First-principles data

1. InGa3Te3S (P3m1), +2% biaxial strain in the (0001) plane: r2SCAN+D3(BJ) lowest Γ-point phonon frequency excluding acoustic modes (imaginary reported as negative) 17.67 cm^-1
2. WMnIrRh (I-4m2): DFT-PBEsol (remark: not the ground state) lowest Γ-point phonon frequency excluding acoustic modes (imaginary reported as negative) 145.7 cm^-1
3. CaCoGe (P4/nmm): SevenNet-l3i5 (machine-learned potential) (remark: doubtful: it relaxed to a cell whose proportions differ from the given one's by over 8%) lowest Γ-point phonon frequency excluding acoustic modes (imaginary reported as negative) 102.1 cm^-1
4. InAl3Bi4 (Cm): AM05 lowest Γ-point phonon frequency excluding acoustic modes (imaginary reported as negative) 28.05 cm^-1
5. 3R-tungsten disulfide, +2.25% shear strain between [11-20] and [0001]: rVV10 lowest Γ-point phonon frequency excluding acoustic modes (imaginary reported as negative) 279.6 cm^-1
6. Zr6CuGa (Pm-3): SevenNet-l3i5 (machine-learned potential) lowest Γ-point phonon frequency excluding acoustic modes (imaginary reported as negative) 74.88 cm^-1
7. NbRu4Zn2Ge (P4/mmm): DFT-PBEsol lowest Γ-point phonon frequency excluding acoustic modes (imaginary reported as negative) 103.2 cm^-1, 300 K lattice-scattering resistivity in the basal plane 18.27 uOhm cm, phonon resistivity ρ_ph parallel to c at T = 300 K 20.13 uOhm cm, λ_e-ph 0.349, mean free path of electrons at 300 K 5.446 nm
8. RhSn2 (Fm-3m), +2% biaxial strain in the (001) plane: N12 lowest Γ-point phonon frequency excluding acoustic modes (imaginary reported as negative) 133.6 cm^-1
9. Zr2PtPdAl2 (P-6m2): DFT-PBEsol lowest Γ-point phonon frequency excluding acoustic modes (imaginary reported as negative) 65.86 cm^-1, 300 K lattice-scattering resistivity in the basal plane 72.76 uOhm cm, phonon resistivity ρ_ph parallel to c at T = 300 K 22.06 uOhm cm, λ_e-ph 0.800, mean free path of electrons at 300 K 3.022 nm
10. MoPt3Al2 (P4/mmm), on the lattice of MoRu3Al2: DFT-r2SCAN lowest Γ-point phonon frequency excluding acoustic modes (imaginary reported as negative) 87.76 cm^-1
11. BaSr2AlO (P4/mmm): SOGGA lowest Γ-point phonon frequency excluding acoustic modes (imaginary reported as negative) 63.86 cm^-1
12. Cr3Si-type V3Pt: BLYP lowest Γ-point phonon frequency excluding acoustic modes (imaginary reported as negative) 85.20 cm^-1
13. Ga4BAs5 (I-4m2), +1% uniaxial strain along [100]: DFT-PBEsol lowest Γ-point phonon frequency excluding acoustic modes (imaginary reported as negative) 59.32 cm^-1
14. Ba3Fe2PbSe9 (P-3m1): DFT-r2SCAN lowest Γ-point phonon frequency excluding acoustic modes (imaginary reported as negative) -45.12 cm^-1
15. Pt2Au3 (R-3m): MACE-MPA-0 (machine-learned potential) lowest Γ-point phonon frequency excluding acoustic modes (imaginary reported as negative) 29.51 cm^-1
16. CaSr5As4 (P-3m1): PET-MAD-S 1.6 (machine-learned potential) lowest Γ-point phonon frequency excluding acoustic modes (imaginary reported as negative) 51.99 cm^-1
17. C7H9N (C2/c), at 6 GPa: PET-MAD-S 1.6+D3(BJ) (machine-learned potential) lowest Γ-point phonon frequency excluding acoustic modes (imaginary reported as negative) 53.86 cm^-1
18. Hf3Sc2Zn (P4/mmm): DFT-PBEsol lowest Γ-point phonon frequency excluding acoustic modes (imaginary reported as negative) 52.87 cm^-1
19. TiZrSnSe6 (R3): r2SCAN+rVV10 lowest Γ-point phonon frequency excluding acoustic modes (imaginary reported as negative) 43.46 cm^-1
20. zinc rhodium oxide (Fd-3m): DFT-PBEsol lowest Γ-point phonon frequency excluding acoustic modes (imaginary reported as negative) 164.3 cm^-1, mean κ_lat (T = 300 K) 43.74 W/m·K, orientation-averaged phonon thermal conductivity at 300 K for isotopically pure material 45.62 W/m·K
21. In4Al2P3Sb3 (P3m1), +0.8% uniaxial strain along [11-20]: MACE-MPA-0 (machine-learned potential) lowest Γ-point phonon frequency excluding acoustic modes (imaginary reported as negative) 25.87 cm^-1
22. L12 Pt3Mg: DFT-HSE06 lowest Γ-point phonon frequency excluding acoustic modes (imaginary reported as negative) 121.5 cm^-1
23. Ta2GaB (R3m), on the lattice of Ta2GaC: DFT-HSE06 lowest Γ-point phonon frequency excluding acoustic modes (imaginary reported as negative) 118.5 cm^-1
24. ScRhNiZn (F-43m): PET-OMat-S (machine-learned potential) lowest Γ-point phonon frequency excluding acoustic modes (imaginary reported as negative) 157.2 cm^-1